Computed values

formula  space group  system  functional  remark  result
Li2O  Pnma  +1.5% biaxial strain in the (100) plane  DFT (r2SCAN)  -  hole eff. mass (directional harmonic avg.) 1.573 mₑ
BaSrBi₄O₁₂  C2/m, No. 12  +1.6% (001) biaxial strain  DFT (PBEsol)  doubtful  hole eff. mass (directional harmonic avg.) 4.009 mₑ
ordered BaS₀.₂₅Se₀.₇₅  Pmmm, No. 47  -  DFT (r2SCAN)  -  hole eff. mass (directional harmonic avg.) 0.554 mₑ
silver tetraiodozincate  P-42m, No. 111  -  optB88-vdW  -  hole eff. mass (directional harmonic avg.) 0.561 mₑ; arithmetic mean of the Voigt and Reuss shear moduli 4.95 GPa; E_VRH 13.54 GPa; elastic constant C11 22.06 GPa; elastic constant C12 11.40 GPa
KClF₆  R-3m, No. 166  -  DFT (PBEsol)  -  hole eff. mass (directional harmonic avg.) 4.582 mₑ; elastic constant C11 27.85 GPa; elastic constant C12 12.92 GPa; elastic constant C13 5.29 GPa; elastic constant C33 35.57 GPa
TiSi₅C₆  P3m1, No. 156  -  MVS  -  hole eff. mass (directional harmonic avg.) 0.849 mₑ
CaCd₂ZnTe₄  R3m, No. 160  -  AM05  -  hole eff. mass (directional harmonic avg.) 0.390 mₑ
BaMg2S3  P-3m1  -  mBJ  -  hole eff. mass (directional harmonic avg.) 0.648 mₑ
NiPtO₄  P-3m1, No. 164  ε_[0001] = -1%, uniaxial  optB88-vdW  doubtful: the gap is so narrow that the bands may be inverted  hole eff. mass (directional harmonic avg.) 2.645 mₑ
SrAgTeCl  P4/nmm, No. 129  -  DFT (PBEsol)  -  hole eff. mass (directional harmonic avg.) 0.464 mₑ; arithmetic mean of the Voigt and Reuss shear moduli 7.98 GPa; E_VRH 22.47 GPa; elastic constant C11 77.29 GPa; elastic constant C12 25.49 GPa
CaPS₃  R-3, No. 148  -  SG4  doubtful  hole eff. mass (directional harmonic avg.) 1.584 mₑ
carbon diselenide  Cmce, No. 64  -  r2SCAN+D3(BJ)  -  hole eff. mass (directional harmonic avg.) 0.777 mₑ
H4PbNCl3  R3  -  TASK  -  hole eff. mass (directional harmonic avg.) 0.473 mₑ
NaInS₂  P3m1, No. 156  -  hybrid DFT (HSE06)  doubtful  hole eff. mass (directional harmonic avg.) 0.697 mₑ
CsNO2  C2  -  hybrid DFT (HSE06)  doubtful  hole eff. mass (directional harmonic avg.) 4.761 mₑ
Na₂CuPS₄  I-4, No. 82  -  HSEsol  doubtful  hole eff. mass (directional harmonic avg.) 4.445 mₑ
beta-O  R-3m  +1% biaxial strain in the (0001) plane  rVV10  doubtful: two programs disagree under rVV10  hole eff. mass (directional harmonic avg.) 4.182 mₑ
SnSi₂O₆  C222, No. 21  -  DFT (PBEsol)  doubtful  hole eff. mass (directional harmonic avg.) 1.936 mₑ
Li₂MgTiO₄  I-4m2, No. 119  -  r2SCAN+D3(BJ)-ATM  doubtful  hole eff. mass (directional harmonic avg.) 1.465 mₑ
Ag₂ReF₆  P-3m1, No. 164  -  AM05  doubtful  hole eff. mass (directional harmonic avg.) 5.150 mₑ
C₆H₄S₄  P-1, No. 2  at 1.5 GPa  MGGAC  -  hole eff. mass (directional harmonic avg.) 1.976 mₑ
PbGeTeO₆  P-6c2, No. 188  -  DFT (r2SCAN)  -  hole eff. mass (directional harmonic avg.) 0.719 mₑ; arithmetic mean of the Voigt and Reuss shear moduli 48.12 GPa; E_VRH 126.9 GPa; elastic constant C11 247.6 GPa; elastic constant C12 125.2 GPa
Sc₄SiO₈  C2/m, No. 12  -  DFT (r2SCAN)  -  hole eff. mass (directional harmonic avg.) 1.958 mₑ
CsRbHfCl₆  F-43m, No. 216  -  SG4  doubtful  hole eff. mass (directional harmonic avg.) 1.947 mₑ